Calculations on the (1-10) face of Nb2 S9 (P-1) (S termination above S and 2 S, from the bulk band edges) with HSE06 yield a surface electron affinity of 3.4 eV.
With r²SCAN+U+rVV10, we obtain for Hg1 I6 Mn1 Na2 (R3) an electron eff. mass (ab plane) of 2.5 m_e.
With r²SCAN+U, we obtain for Cr1 Ga1 O6 Te1 (P42nm) (temperature: 600 K) a lattice thermal conductivity of 12 W m-1 K-1, an isotopically pure lattice thermal conductivity of 12 W m-1 K-1, a lattice thermal conductivity at a crystallite size of 100 nm of 7.7 W m-1 K-1, a lattice thermal diffusivity of 3.3 mm²/s, a CV of 3.60 MJ/(m³ K) and a heat-capacity-weighted phonon–phonon linewidth in per cent of frequency of 1.9.
With r2SCAN, we obtain for B2 Co1 Nb1 Ni1 (I-4m2) (remark: metallic, and in good metals electrons carry most of the heat) a B/G of 1.51, a longitudinal speed of sound of 8.31 km/s, a transverse elastic wave velocity vt of 4.93 km/s, a vm of 5.45 km/s, a θ_Debye of 765 K and a κL,min of 2.2 W m-1 K-1.
Calculations on B1 Co1 V1 (P-62m) with PBEsol yield a density ρ of 7.23 g/cm^3, an energy relative to competing phases of 22 meV/atom and a total density of states (TDOS) at EF of 0.85 per eV per atom.
With r²SCAN+rVV10, we obtain for CaTiO3(001) grown on BaSiN2(010) an ideal work of separation (W_sep) of 0.56 J/m², a shortest distance across the interface of 2.75 Å and an interface dipole potential step ΔV of 1.58 eV.
With PBEsol, we obtain for a (11-20) film of CaAuAs (about 11 Å thick (on the ordered crystal's own axes)) (remark: doubtful) a work function φ of 3.9 eV.
With r2SCAN, we obtain for skutterudite LaCo4Sb12 a local magnetic moment on La of 0.19 μ_B and a local magnetic moment on Co of 0.74 μ_B.
With r²SCAN+rVV10, we obtain for Cs2GeSe2S (C2/m) a hole effective mass along the b axis of 1.3 m_e, a hole effective mass at 8 degrees from the direction perpendicular to the ab plane of 2.9 m_e and a hole effective mass at 8° from the a axis of 5.7 m_e.
Calculations on C13H15BrF4N2 (Cc) with r²SCAN+rVV10 yield an E_form of -0.3 eV atom⁻¹.
Calculations on P2O5(100) grown on InAs(110) with r²SCAN+rVV10 yield an ideal work of separation (W_sep) of 0.11 J/m², a shortest distance across the interface of 2.77 Å and an interface dipole potential step ΔV of -0.14 eV.
Calculations on SrYGe (I4/mmm) with r2SCAN yield a density ρ of 4.54 g/cm^3, an energy relative to competing phases of 74 meV/atom, a cohesive energy per atom of 3.94 eV atom⁻¹ and a total density of states (TDOS) at EF of 0.26 per eV per atom.